Simulation summary

## tetragonal InMg5 (space group #123)
hybrid DFT (HSE06) results
unit cell volume: 138.8 Å³
number of atoms in the cell: 6
volume per atom: 23.14 Å³

## monoclinic TiSn2PtS8 (space group #10)
PBE+D3(BJ) results
conventional cell volume (Z = 1): 242.4 Å³
volume per atom: 20.20 Å³

## tetragonal niobium monoarsenide (space group #109)
DFT (r2SCAN) results
volume of the unit cell: 140.7 Å³
number of atoms in the cell: 8
volume per atom: 17.59 Å³

## orthorhombic CsRbIr2Ta2O12 (space group #44)
DFT (r2SCAN) results
unit cell volume: 550.1 Å³
number of atoms in the cell: 36

## orthorhombic PbSnSTe (space group #59)
DFT-PBE results
unit-cell volume: 239.0 Å³
number of formula units Z: 2

## Mg4MnTe4Se (space group I-4)
r2SCAN+rVV10 results
unit cell volume (20 atoms): 627.4 Å³
volume per atom: 31.37 Å³

## monoclinic InGaB3As5 (space group #8)
DFT (r2SCAN) results
cell volume V (Z = 2): 356.3 Å³

## tetragonal ErCo4B4 (space group #137)
DFT-PBE results
cell volume V: 173.0 Å³
number of formula units Z: 2

## tetragonal Y5RuZn4 (space group #123)
DFT (r2SCAN) results
volume of the unit cell (10 atoms): 220.3 Å³

## hexagonal LiDyS2 (space group #194)
vdW-DF3-opt2 results
unit cell volume (Z = 2): 165.6 Å³

## Mn3Pd6Zn (space group P-1)
DFT (r2SCAN) results
unit cell volume (Z = 2): 293.8 Å³
volume per atom: 14.69 Å³

## monoclinic Ti2PtAl5 (space group #3)
PET-OMat-S (machine-learned potential) results
volume of the unit cell: 127.3 Å³
number of formula units Z: 1

## orthorhombic In3Ga2PAs4 (space group #44)
PET-OMAD-S (machine-learned potential) results
unit cell volume (20 atoms): 507.9 Å³

## hexagonal SrIn2As2 (space group #194)
r2SCANh results
cell volume V (10 atoms): 283.3 Å³

## trigonal InAl3As4 (space group #156)
PET-OMAD-S (machine-learned potential) results
volume of the conventional unit cell: 193.2 Å³
number of formula units Z: 1
volume per atom: 24.15 Å³

## Mg2GeSiN4 (space group Pmn21)
PET-OMAD-S (machine-learned potential) results
conventional cell volume (16 atoms): 179.1 Å³

## monoclinic LiBr·H2O (space group #3)
r2SCAN+D4 results
cell volume: 65.50 Å³
number of formula units Z: 1

## trigonal Mo2TaV3C4 (space group #164)
DFT (r2SCAN) results
cell volume V (10 atoms): 114.6 Å³

## tetragonal Fe4Rh5Zn (space group #123)
PET-OMat-S (machine-learned potential) results
unit cell volume (Z = 1): 136.1 Å³

## C4H3Cl2NS (space group P21/c)
r2SCAN+D3(BJ) results
volume of the conventional unit cell (Z = 4): 627.6 Å³

## trigonal InMnVH6 (space group #149)
DFT (r2SCAN) results
remark: doubtful: the cell isn't fully relaxed
cell volume (Z = 1): 98.82 Å³
volume per atom: 10.98 Å³

## MgZnSe2 (space group Cm)
SG4 results
conventional cell volume: 193.5 Å³
number of formula units Z: 2
volume per atom: 24.19 Å³

## hexagonal BaNi2Al9 (space group #191)
DFT (r2SCAN) results
cell volume (Z = 1): 214.0 Å³
volume per atom: 17.83 Å³

## triclinic Ta3NbV2N3 (space group #1)
DFT (r2SCAN) results
unit cell volume: 112.1 Å³
number of atoms in the cell: 9